Calculated properties

[HSE06] CdHgSeTe (R3m), lithium substituting for mercury: charge-state transition level (-/0) referenced to the VBM = 0.03 eV, charge-state transition level (-/0) under the CBM = 0.38 eV